[a learned potential, harmonic, on a structure that the potential relaxed and DFT didn't] tetragonal AgSr2O2I2 (I4/mmm), element: O: lowest optical phonon at Γ (negative if imaginary) by a learned potential = 51 cm⁻¹, highest phonon at Γ without the LO shift by a learned potential = 586 cm⁻¹, lowest phonon among the waves that double the cell (negative if imaginary) by a learned potential = 21 cm⁻¹, most imaginary phonon (negative, or 0 if there is none) by a learned potential = 0 cm⁻¹, top of the phonon spectrum by a learned potential = 586 cm⁻¹, mean phonon frequency by a learned potential = 169 cm⁻¹